Calculated properties

According to DFT (LDA), ZrSi3C4 (#156) has a volume of the conventional unit cell of 92.97 Å³ and a number of formula units Z of 1. At the DFT-r2SCAN level, GaBaSi5O2N7 (#1) shows a volume of the conventional unit cell (Z = 1) of 198.1 Å³. According to DFT-r2SCAN, Ga2ZrO5 (Cmcm) has a volume of the conventional unit cell (32 atoms) of 388.4 Å³ and a volume per atom of 12.14 Å³. According to DFT-r2SCAN, TiYN2 (#166) has a volume of the conventional unit cell (hexagonal axes) of 140.8 Å³, a number of atoms in the cell of 12 and a volume per atom of 11.73 Å³. According to MACE-MPA-0 (machine-learned potential), PbRuTeO6 (P312) has a volume of the conventional unit cell of 134.4 Å³ and a number of atoms in the cell of 9. At the DFT-r2SCAN level, TlLaLi (#187) shows a volume of the conventional unit cell (Z = 1) of 81.06 Å³. According to r²SCAN+rVV10, In(OH)2F·H2O (Pc) has a volume of the conventional unit cell of 151.0 Å³, a number of atoms in the cell of 18 and a volume per atom of 8.390 Å³. At the PET-OMat-S (machine-learned potential) level, La2Rh2Ag (P2/m) shows a volume of the conventional unit cell (Z = 1) of 120.0 Å³ and a volume per atom of 24.00 Å³. According to DFT-r2SCAN, Co3B (#62) has a volume of the conventional unit cell of 147.8 Å³, a number of atoms in the cell of 16 and a volume per atom of 9.240 Å³. At the DFT-r2SCAN level, Fe (#10) shows a volume of the conventional unit cell of 443.3 Å³ and a number of atoms in the cell of 37. At the vdW-DF3-opt2 level, Cu2CdSiS4 (Pmn21) shows a volume of the conventional unit cell (Z = 2) of 306.6 Å³. According to DFT-r2SCAN, Ru4ReV5 (#123) has a volume of the conventional unit cell (10 atoms) of 134.2 Å³. At the DFT-PBEsol level, WTa3C4 (#12) shows a volume of the conventional unit cell (Z = 2) of 172.1 Å³. At the DFT (LDA) level, Bi3O4Br (P4/mmm) shows a volume of the conventional unit cell of 137.6 Å³ and a number of atoms in the cell of 8. At the DFT-PBEsol level, Nb6SnGeC2 (Amm2) shows a volume of the conventional unit cell of 303.2 Å³ and a number of formula units Z of 2. At the vdW-DF-cx level, ordered Mg0.75Hg0.25S (#215) shows a volume of the conventional unit cell (8 atoms) of 190.9 Å³ and a volume per atom of 23.87 Å³. According to SevenNet-l3i5 (machine-learned potential), NiMnBaSb2 (#22) has a volume of the conventional unit cell of 494.9 Å³ and a number of atoms in the cell of 20. At the rev-vdW-DF2 level, Mo2V2S4Te3Se (#6) shows a volume of the conventional unit cell of 248.2 Å³, a number of formula units Z of 1 and a volume per atom of 20.68 Å³. At the PET-MAD-S 1.6 (machine-learned potential) level, ZnPtCaSr (#216) shows a volume of the conventional unit cell (Z = 4) of 388.7 Å³. At the DFT-PBE level, RbMnCrF6 (F-43m) shows a volume of the conventional unit cell (36 atoms) of 545.0 Å³. At the DFT-r2SCAN level, Sr4MoO6 (R-3c) shows a volume of the conventional unit cell (hexagonal axes) of 997.9 Å³ and a number of formula units Z of 6. At the PET-OMat-S (machine-learned potential) level, CsCl-type PdCa (#221) shows a volume of the conventional unit cell of 44.38 Å³ and a number of formula units Z of 1. At the DFT-r2SCAN level, Li3PmSc2S6 (C2/m) shows a volume of the conventional unit cell of 462.5 Å³ and a number of formula units Z of 2. According to DFT-r2SCAN, ordered In0.25Al0.75P0.25Sb0.75 (#160) has a volume of the conventional unit cell (hexagonal axes) of 678.1 Å³ and a number of atoms in the cell of 24. At the MACE-MPA-0 (a learned potential that was trained on PBE), at its own relaxed structure and not DFT's level, monoclinic CrS (remark: in space group P6_3/mmc) shows a volume of the conventional unit cell (8 atoms) of 114.1 Å³. According to DFT-r2SCAN, 3C-SiC (#216) has a volume of the conventional unit cell of 82.64 Å³ and a number of formula units Z of 4. At the DFT-PBEsol level, In4BAs4Sb (R3m) shows a volume of the conventional unit cell (hexagonal axes, 30 atoms) of 794.5 Å³. According to DFT-r2SCAN, PdRhSr2Ba6 (#225) has a volume of the conventional unit cell of 2019 Å³ and a number of atoms in the cell of 40. According to DFT-PBEsol, Na2AuCoO4 (Pm) has a volume of the conventional unit cell (8 atoms) of 111.9 Å³. At the DFT-r2SCAN level, PbSiCSn (#156) shows a volume of the conventional unit cell of 89.48 Å³ and a number of formula units Z of 1. According to PET-OMat-S (machine-learned potential), Ni4CoFe5 (#12) has a volume of the conventional unit cell of 224.3 Å³, a number of formula units Z of 2 and a volume per atom of 11.22 Å³. According to mBEEF, HgBa2SOBr2 (#8) has a volume of the conventional unit cell (14 atoms) of 456.2 Å³.